scandium indium aluminum nitride ScInAl2N4 (space group C2/m, no. 12) by GGA-PBEsol -> unit-cell volume 161.4 Å³, number of formula units Z 2
ZnCoTe3O8 (space group C2) by r2SCAN+U -> volume of the conventional unit cell 766.0 Å³, number of atoms in the cell 52, volume per atom 14.73 Å³
ZrSi5Ge6 (space group Pmm2, no. 25) by GGA-PBEsol -> cell volume (Z = 1) 269.0 Å³
lead oxide Pb5O4 (space group C2/m, no. 12) by r2SCAN+rVV10 -> volume of the unit cell 379.4 Å³, number of atoms in the cell 18